monoclinic Pd<sub>5</sub>Ge<sub>3</sub> [C2/c] by r2SCAN -> volume of the unit cell (Z = 4) 495.4 Å³
cadmium tin phosphide chalcopyrite by HISS -> volume of the unit cell (Z = 4) 400.6 Å³
trigonal BaAg<sub>2</sub>S<sub>2</sub> [P-3m1] by PET-OMAD-S (machine-learned potential) -> volume of the unit cell 114.7 Å³, number of formula units Z 1
Cd4Zn4S6TeSe [Fmm2] by PBE -> volume of the unit cell 1569 Å³, number of formula units Z 4, volume per atom 24.52 Å³